- tetragonal GaPt6Cr in P4/mmm, no. 123: MACE-MPA-0 (machine-learned potential) Voigt–Reuss–Hill shear modulus 78.03 GPa, E_Hill 209.8 GPa, C11 305.4 GPa, C12 181.7 GPa, C13 187.4 GPa, C33 295.3 GPa
- cubic ZrPbO3 in Pm-3m, no. 221, electron transport: r²SCAN + spin-orbit coupling peak thermoelectric power factor per relaxation time at 300 K 7.3 ×10¹⁰ W/(m K² s), peak thermoelectric power factor per relaxation time at 600 K 20 ×10¹⁰ W/(m K² s), peak thermoelectric power factor per relaxation time at 900 K 35 ×10¹⁰ W/(m K² s)
- tetragonal Al2CuAgTe4 in I-4, no. 82: r²SCAN+rVV10 electron band mass 0.16 mₑ
- orthorhombic Zn10AgCa in Pmmm, no. 47: DFT-r2SCAN Re εr at 633 nm wavelength -11, dielectric loss factor ε″ at 633 nm wavelength 25
- tetragonal Cs2GeF2Cl4 in I4/mmm, no. 139, under biaxial strain of +3% in the (001) plane, other dimensions fixed: TASK calculated E_gap 4.73 eV
- BaZrAsPO8 in Cm: DFT-HSE06 calculated E_gap 5.97 eV
- tetragonal Ga9InZn2 in I41/amd, no. 141: DFT-r2SCAN 4s orbital population per Ga atom (occupied states) 1.2, gallium 4s band centre (filled states only, Fermi level at zero) -5.75 eV, 4p orbital population per Ga atom (occupied states) 2.1, gallium 4p band centre (filled states only, Fermi level at zero) -4.13 eV
- tetragonal Zn4Rh(231) in I4/m, no. 87: DFT-r2SCAN work function Φ 4.46 eV
- trigonal Ga5InN4 in P3m1, no. 156: DFT-r2SCAN mean atomic volume 13.5 A^3/atom
- AgCu3V4O12 in Im-3, (100) surface, ending in AgCu3O4 over 4 O: DFT-r2SCAN work function Φ 4.41 eV
- monoclinic Ti2BaO5 in C2/m, no. 12, electron transport: r²SCAN + spin-orbit coupling thermoelectric power at 900 K and a carrier density of 1e+18 cm⁻³ -653 μV/K, thermoelectric power at 900 K and a carrier density of 1e+19 cm⁻³ -456 μV/K, thermoelectric power at 900 K and a carrier density of 1e+20 cm⁻³ -262 μV/K, thermoelectric power at 900 K and a carrier density of 1e+21 cm⁻³ -101 μV/K
- tetragonal Zn2CuPd in P4/mmm, no. 123: HSE03 calculated E_gap 0.00 eV
- monoclinic Pb2Mg2Rb3Cs in Pm, no. 6: DFT-r2SCAN ⟨V_Bader⟩(Cs) 46.2 Å^3, ⟨V_Bader⟩(Rb) 36.1 Å^3, ⟨V_Bader⟩(Mg) 22.9 Å^3, ⟨V_Bader⟩(Pb) 81.8 Å^3
- TlLuS2 in R-3m: HSE06 + spin-orbit coupling Seebeck coefficient along a at zero doping and T = 900 K 16 μV/K, intrinsic Seebeck coefficient along the c axis at 900 K 508 μV/K
- orthorhombic OsK2COBr5 in Pnma, no. 62: r²SCAN+rVV10 dNN(C–O) 1.15 Å, dNN(Os–C) 1.82 Å, dNN(Os–Br) 2.50 Å, dNN(K–Br) 3.42 Å
- orthorhombic AlInMgS4 in Imma, no. 74: G0W0 from r²SCAN (with r²SCAN's spin-orbit coupling added) calculated Eg^dir (G0W0+SOC) 3.09 eV, calculated G₀W₀+SOC gap difference Eg(direct) − Eg(fundamental) 0.00 eV
- cubic Cu3BaS3 in Pm-3n, no. 223: DFT-r2SCAN G-modulus 11.5 GPa, elastic modulus 32.9 GPa, Poisson's ratio 0.43, volumetric mass density 5.21 g/cc, B 77.5 GPa, elastic anisotropy (universal index) 0.43
- cubic RhZrLiGe in F-43m, no. 216: MS2 mean atomic volume 14.9 A^3/atom
- tetragonal Pd5Mg2Sc in I4/mmm, no. 139: DFT-r2SCAN average Sc Bader charge 1.68 e, average Mg Bader charge 1.57 e, average Pd Bader charge -0.96 e
- rhombohedral SnS2 in R-3m, no. 166: r²SCAN+D3(BJ) (remark: doubtful) harmonic average of the effective mass of holes over crystal directions 1.304 mₑ
- Ta2NbMo5 in I4/mmm: DFT-r2SCAN R at λ = 450 nm 56 %, R at λ = 550 nm 54 %, R at λ = 633 nm 58 %, R at λ = 650 nm 59 %
- Tm2Te4O11 in C2/c: r²SCANh (remark: 4f levels left out) calculated smallest direct band-gap energy Eg,dir 4.68 eV, calculated Eg (with SOC) 4.55 eV
- Sr6Sc2Al4O15 in C2, Al on Sc's site, in the growth that favours it most: r²SCAN with HSE06 band edges (remark: further charges may be stable) ΔEf(q = +2) with the Fermi energy at the VBM -0.48 eV, ΔEf(q = -1) with the Fermi energy at the VBM 6.24 eV, ΔEf(q = -2) with the Fermi energy at the VBM 11.23 eV
- monoclinic Ca5SeS4 in C2/m, no. 12, N at the Se position (N_Se): r²SCAN with HSE06 band edges (+1/0) donor level above the valence band 0.37 eV, (+1/0) donor level below the conduction band 2.87 eV, (0/−1) acceptor level above the valence band 1.22 eV, (0/−1) acceptor level below the conduction band 2.01 eV
- orthorhombic GaCu2Sr in Pmmn, no. 59: DFT-r2SCAN plasma energy 4.61 eV, rms band velocity at the Fermi level 6.01 ×10⁵ m/s, ρλ 15.6 ×10⁻¹⁶ Ω m², minimum plasma frequency 1.95 eV, largest principal value of ωp 5.54 eV, ρ0λ along the best axis 11.1 ×10⁻¹⁶ Ω m²
- cubic SnAuHf6 in Pm-3, no. 200, gold-197 Mössbauer spectra: DFT-r2SCAN ΔEQ(Au) 0.00 mm/s
- monoclinic PbTi3O7(100) grown on tetragonal CuInS2(110): r²SCAN+rVV10 separation work 0.794 J m⁻², shortest film–substrate distance 2.04 Å, interface dipole potential -0.993 eV
- Rb2CaCeSe4 in P2/m: r²SCAN+rVV10 average Rb Bader charge 0.79 e, average Ca Bader charge 1.50 e, average Ce Bader charge 1.87 e, average Se Bader charge -1.24 e
- orthorhombic AuYBaSi3 in Fmmm, no. 69: DFT-r2SCAN N(EF) with SOC 0.40 per eV per atom
- F-43m CdSe(110) on Pm-3m K3AuO(110): r²SCAN+rVV10 separation work 0.273 J m⁻², shortest film–substrate distance 3.23 Å, interface dipole potential 2.41 eV
- Cd3Se2Te in P3m1: DFT-HSE06 unit-cell parameter a 4.444 Å, c-axis lattice parameter 21.78 Å, volumetric mass density 5.551 g/cc, mean NN distance 2.689 Å, minimum distance from Cd to its nearest neighbors 2.659 Å, longest center-to-vertex distance in the Cd coordination polyhedron 2.844 Å
- cubic BiHoBa2O6 in Fm-3m, no. 225: DFT-r2SCAN volumetric mass density 7.82 g/cc, formation energy ΔEcp relative to the most competing phases 5 meV atom⁻¹